NbCrMnAl (F-43m) by r2SCAN => site moments (Nb) -0.53 μB, site moments (Cr) 2.44 μB, site moments (Mn) 1.16 μB, site moments (Al) -0.05 μB
ZrTe₃(001) surface (P2₁/m) by r2SCAN+D4 => surface energy 0.15 J/m2
Sr₆Zn₂In (Immm) by r2SCAN => nearest neighbours (Zn–Zn) 2.55 Å, nearest neighbours (Sr–Zn) 3.30 Å, nearest neighbours (Sr–In) 3.55 Å
Zn₃InAlSe₆ (R3) by r2SCAN+rVV10 and r2SCAN (remark: signs depend on the cell's orientation) => piezoelectric strain coefficient (d11) 1.8 pC/N, piezoelectric strain coefficient (d14) 1.2 pC/N, piezoelectric strain coefficient (d15) -4.9 pC/N, piezoelectric strain coefficient (d22) -0.5 pC/N, piezoelectric strain coefficient (d31) -1.2 pC/N, piezoelectric strain coefficient (d33) 1.5 pC/N